{"formula": "SnCd2HgSe4", "sg": "I-4", "xc": "DFT (PBEsol)", "volume of the conventional unit cell [Å³]": 486.3, "number of atoms in the cell": 16}